r2SCAN+U gives vanadium(III) oxyfluoride (P2_1/c) a formation energy of -2.83 eV per atom. r2SCAN meta-GGA gives LaNb2Ga4 (I4/mmm) a nearest neighbours (Ga–Ga) of 2.64 Å, a nearest neighbours (Nb–Nb) of 2.80 Å and a nearest neighbours (La–Ga) of 2.99 Å. rVV10 predicts that C12H4Br4O2 (P2_1/c) (at a pressure of 2 GPa) has a lowest optical phonon at the zone centre (negative if imaginary) of 43.77 cm⁻¹. r2SCAN meta-GGA predicts that V4GaSiC2 (P-6m2) has a permittivity at 633 nm (ε1) of 2.7 and a permittivity at 633 nm (ε2) of 18. r2SCAN meta-GGA predicts that Zn2SnP2Te (I-4m2) has a volume of 24.4 Å³ per atom. r2SCAN meta-GGA predicts that Na2MoO3(SeO3) (P2_13) has an electron Frohlich coupling of 11.2, a hole Frohlich coupling of 17.4 and a mean longitudinal polar phonon of 50 meV. r2SCAN meta-GGA predicts that Y3Ni6Ga2 (Im-3m) has an electron phonon coupling lambda of 0.40, a three lowest branches share of lambda of 6 %, a superconducting temperature of 0.31 K, a superconducting temperature anisotropic of 0.42 K, a superconducting temperature by McMillan's formula of 0.34 K and a superconducting temperature by Allen and Dynes formula of 0.35 K. r2SCAN + spin-orbit coupling gives chalcopyrite CuBSe2 a undoped conductivity over relaxation time (900 K) of 0.00015 ×10¹⁸ per Ω m s. r2SCAN+U+rVV10 gives thallium tin vanadium chloride (TlSn2VCl8) (P-1) an energy above hull of 45 meV/atom, a density of 4.02 g/cm³ and a formation energy with spin-orbit coupling of -1.232 eV/atom. r2SCAN+rVV10 gives P63/mmc Zr(10-11) on P63cm YInO3(10-10) (remark: this method failed a lab check: work of separation) a work of separation of 3.62 J/m². r2SCAN meta-GGA gives La2Cu5Ga3 intermetallic (Ibam) a nearest neighbours (Cu–Ga) of 2.44 Å, a nearest neighbours (Cu–Cu) of 2.47 Å and a nearest neighbours (La–Cu) of 3.18 Å. r2SCAN meta-GGA gives Pd6AuIn2 intermetallic (C2/m) a formation energy of -0.41 eV per atom. r2SCAN+U gives Ti3V5O16 (Cm) a gap slope with pressure of -3.0 meV/GPa, a calculated gap slope with log volume of 0.41 eV, a calculated least direct gap slope with log volume of 0.49 eV, a log moment slope with log volume of 0.45 and a hydrostatic bulk modulus of 139 GPa. phonons alone in r2SCAN, at 300 K predicts that lithium platinum arsenide (Li2Pt2As) (C2/c) has a mean free path of electrons at 300 K in r2SCAN of 18.6 nm. r2SCAN+rVV10 gives barium palladium bromide (Ba2PdBr6) (P2_1/c) a hole mass (along b) of 5.3 m_e, a hole mass (at 19° from c) of 6.0 m_e and a hole mass (at 19° from the normal to the bc plane) of 9.3 m_e. r2SCAN+rVV10 predicts that La4BiAs2 (Cmcm) has a formation energy of -1.41 eV per atom. r2SCAN meta-GGA gives ordered Ba0.5Sr0.5RhIn2 (Amm2) a bulk modulus of 51 GPa. r2SCAN meta-GGA gives ordered Ta0.5Nb1.5Ru3 (P2_1/m) a states at the Fermi level per eV per atom of its element (Ta 5d) of 0.25, a states at the Fermi level per eV per atom of its element (Nb 4d) of 0.58 and a states at the Fermi level per eV per atom of its element (Ru 4d) of 0.52. r2SCAN meta-GGA gives scandium titanium nitride (Sc3Ti5N8) (R-3m) a calculated band gap of 0.00 eV. r2SCAN meta-GGA predicts that ordered MnGa0.25Al0.75 (Pmmm) (opposite spins on successive (010) layers) has a density of 5.418 g/cm³ and a mean distance to the nearest neighbour of 2.701 Å. r2SCAN meta-GGA predicts that a vacant tellurium site next to a chlorine-on-tellurium substitution in zinc telluride (remark: the host may rearrange around Cl_Te–v_Te(+1); Cl_Te–v_Te(0) can rearrange into a lower defect; the host may rearrange around Cl_Te–v_Te(0)) has a metastable transition level above valence band (+1/0) of 1.38 eV. r2SCAN+rVV10 predicts that cesium tin selenide (CsSnSe3) (P-1) (T/K = 300) has a median free path (heat carriers) of 14 nm, a median speed (heat carriers) of 1.4 km/s and a median lifetime (heat carriers) of 8.6 ps. r2SCAN meta-GGA gives Ca2AgSn3 intermetallic (Cm) an elastic constant (C11) of 80.7 GPa, an elastic constant (C12) of 43.2 GPa, an elastic constant (C13) of 25.4 GPa, an elastic constant (C22) of 74.8 GPa, an elastic constant (C23) of 38.1 GPa and an elastic constant (C33) of 70.0 GPa. r2SCAN meta-GGA predicts that Fe6RhIr3 intermetallic (P2_1/m) has a states at the Fermi level of 0.44 per eV per atom. DFT (PBEsol) predicts that Hf4Pt4Zn3Cd (P-1) has a formation energy of -0.80 eV per atom. DFT (PBEsol) gives TaNbPt4Al6 (I4/mmm) (remark: without LO-TO splitting) a highest zone-center phonon frequency of 344 cm⁻¹. r2SCAN+rVV10 predicts that P63/mmc NiSb(10-10) on C2/m Sr2Ru3O10(110) has a work of separation of 1.75 J/m², a shortest distance across of 1.94 Å and a contact potential of -0.987 eV. r2SCAN+rVV10 gives copper niobium selenide (Cu2NbSe4) (P-42m) a magnetisation of 0.046 T and a spin polarisation at Fermi level of -21 %. r2SCAN meta-GGA gives Sr2Au3Sn6 (P-62m) a unscreened plasma energy of free electrons of 3.38 eV, a least unscreened plasma energy over polarisations of 2.98 eV, a lowest plasmon of 12.12 eV, a plasmonic quality −ε1/ε2 at 633 nm of 0.20, a sunlight absorbed by an opaque piece of 38 % and a daylight through a 10 nm film of 21 %. r2SCAN shifted to the HSE06 gap predicts that Na2Mn2OSe2 (I4/mmm) has a refractive index at 589 nm (across c) of 2.41 and a refractive index at 589 nm (along c) of 2.37. DFT (PBEsol) gives ordered Cs0.5Rb0.5HS (Pm) (remark: doubtful) a hole mass (harmonic mean over directions) of 1.056 m_e. r2SCAN meta-GGA gives Ta4Nb4MnFe intermetallic (Cmmm) a density of 12.23 g/cm³, a mean distance to the nearest neighbour of 2.731 Å, a lattice constant a of 4.488 Å, a lattice constant b of 16.24 Å, a lattice constant c of 4.492 Å and a mean distance from Mn to its 8 nearest neighbours of 2.699 Å.